compound & symmetry & method & ΔE$_{f}$ [eV atom⁻¹] \\
\hline
Li$_{2}$RuVO$_{6}$ & R3, no. 146 & r2SCAN+rVV10 & -2.0 \\
V$_{5}$NiGa$_{2}$ & P$\bar{4}$m2, no. 115 & DFT (r2SCAN) & -0.2 \\
RhO(OH) & Pmn2$_{1}$, no. 31 & optB86b-vdW & -1.0 \\
Pd2OCl2 & I41/amd & hybrid DFT (HSE06) & -0.6 \\